[r²SCAN+rVV10] demicheleite-(I) (BiSI) [Pnma]: unit cell volume = 370.9 Å³, number of atoms in the cell = 12
[r²SCAN-L] Si2C [I41/amd, No. 141]: unit cell volume (12 atoms) = 157.2 Å³, volume per atom = 13.10 Å³
[HSE06+D3(BJ)] ZrSiTe [P4/nmm] (remark: doubtful: it relaxed to a cell whose proportions differ from the given one's by over 8%): unit cell volume = 119.1 Å³, number of formula units Z = 2
[MACE-MPA-0 (machine-learned potential)] SnAlAg6 [Pmm2, No. 25]: unit cell volume (8 atoms) = 146.4 Å³
[MACE-MPA-0 (machine-learned potential)] PtS [P42/mmc]: unit cell volume = 76.34 Å³, number of formula units Z = 2
[DFT (LDA)] InSe [I4/mcm, No. 140]: unit cell volume = 404.6 Å³, number of formula units Z = 8
[DFT-r2SCAN] VNa3O3Se [R3c, No. 161]: unit cell volume (hexagonal axes) = 795.8 Å³, number of atoms in the cell = 48, volume per atom = 16.58 Å³
[DFT-r2SCAN] Pr3Cu2CmO8 [P4mm, No. 99]: unit cell volume (14 atoms) = 193.6 Å³
[DFT-r2SCAN] Tl2Sr [P63/mmc, No. 194]: unit cell volume (6 atoms) = 189.2 Å³, volume per atom = 31.53 Å³
[r²SCAN0] RbClO3 [R3m, No. 160]: unit cell volume (hexagonal axes, Z = 3) = 256.2 Å³
[DFT-PBEsol] Hg5SSe3Te [R3m, No. 160]: unit cell volume (hexagonal axes, 30 atoms) = 875.9 Å³, volume per atom = 29.20 Å³
[DFT-HSE06] ZrMgO3 [Pnma, No. 62]: unit cell volume = 227.7 Å³, number of formula units Z = 4